{"formula": "Be2Sn2P3As", "sg": "C2", "xc": "r2SCAN", "effective mass of electrons [m_e]": 0.33}
{"formula": "SrAg2CoF8", "sg": "P1", "xc": "r²SCAN+U", "effective mass of electrons [m_e]": 6.90}
{"formula": "CuInSi2O6", "sg": "R3", "xc": "r2SCAN", "effective mass of electrons [m_e]": 0.37}
{"formula": "C16H20Mo6N6O22Zn", "sg": "P-1", "xc": "r²SCAN+rVV10", "effective mass of electrons [m_e]": 2.60}
{"formula": "LaBr3", "sg": "R-3", "case": "on the lattice of YBr3", "xc": "rVV10", "effective mass of electrons [m_e]": 1.81}
{"formula": "Ag2ZnSiS2Se2", "sg": "Fmm2", "xc": "r²SCAN+rVV10", "effective mass of electrons [m_e]": 0.17}
{"formula": "LiAgSc2S4", "sg": "I-4", "xc": "AM05", "effective mass of electrons [m_e]": 1.03}
{"formula": "Ge3AsP2", "sg": "C2/m", "xc": "rVV10", "effective mass of electrons [m_e]": 0.14}
{"formula": "CaGa2O4", "sg": "P21/m", "xc": "LMBJ", "effective mass of electrons [m_e]": 0.47}
{"formula": "Cd2BiPSe6", "sg": "Cmc21", "xc": "PBEsol", "effective mass of electrons [m_e]": 0.70}
{"formula": "Tl2AgRhF6", "sg": "Fm-3m", "xc": "r2SCAN", "effective mass of electrons [m_e]": 0.62}
{"formula": "KIrS2", "sg": "P-3m1", "xc": "TM", "effective mass of electrons [m_e]": 0.44}